First-principles data

Task: estimate the DFT (PBE) result for BaZnOSe in #6.
Answer: volume of the conventional unit cell (Z = 4) 370.6 Å³

Task: estimate the SevenNet-l3i5 (machine-learned potential) result for Ta$_{4}$P$_{5}$ in #87.
Answer: unit-cell volume 315.1 Å³, number of atoms in the cell 18 and volume per atom 17.51 Å³